{"compound": "Ni2CuTeS5", "space_group": "Cm", "method": "r2SCAN+D3(BJ)", "enthalpy of formation [eV/atom]": -0.2}
{"compound": "monoclinic Pt2Si2S3O3", "space_group": "#8", "method": "rVV10", "enthalpy of formation [eV/atom]": -1.1}
{"compound": "tetragonal YCo2SiP", "space_group": "#107", "method": "DFT-r2SCAN", "enthalpy of formation [eV/atom]": -0.9}
{"compound": "Cs2BiPaO6", "space_group": "Fm-3m", "method": "DFT-r2SCAN", "enthalpy of formation [eV/atom]": -2.2}
{"compound": "Tl2SbBi", "space_group": "Ima2", "method": "PET-OMat-S (machine-learned potential)", "enthalpy of formation [eV/atom]": 0.2}
{"compound": "Mn2ZnN", "space_group": "Cmcm", "method": "DFT-r2SCAN", "enthalpy of formation [eV/atom]": -0.4}
{"compound": "CaS2", "space_group": "P-3m1", "method": "rev-vdW-DF2", "enthalpy of formation [eV/atom]": -0.9}
{"compound": "rhombohedral Sr4Th3Sn2As8", "space_group": "#166", "method": "r2SCAN+rVV10", "enthalpy of formation [eV/atom]": -1.3}
{"compound": "tetragonal Ca2Ga7Ge", "space_group": "#115", "method": "DFT-r2SCAN", "enthalpy of formation [eV/atom]": -0.4}
{"compound": "monoclinic AgSn2Se3", "space_group": "#12", "system": "C2/m configuration", "method": "SCAN+rVV10", "remark": "doubtful: it includes the strain energy of another functional's geometry", "enthalpy of formation [eV/atom]": -0.3}
{"compound": "triclinic Cu2VO5", "space_group": "#2", "method": "DFT-HSE06", "enthalpy of formation [eV/atom]": -1.3}
{"compound": "triclinic RaFe2O3(OH)2·9H2O", "space_group": "#2", "method": "r2SCAN+U+rVV10", "enthalpy of formation [eV/atom]": -1.3}
{"compound": "orthorhombic Ti3Sb2", "space_group": "#62", "method": "DFT-r2SCAN", "enthalpy of formation [eV/atom]": -0.5}
{"compound": "monoclinic Ag2HgGeSSe3", "space_group": "#8", "method": "DFT (LDA)", "remark": "doubtful: it includes the strain energy of another functional's geometry", "enthalpy of formation [eV/atom]": -0.2}
{"compound": "rhombohedral LiNdSe2", "space_group": "#166", "method": "DFT-PBEsol", "enthalpy of formation [eV/atom]": -1.6}
{"compound": "orthorhombic La4As3Sb", "space_group": "#65", "method": "DFT-r2SCAN", "enthalpy of formation [eV/atom]": -1.8}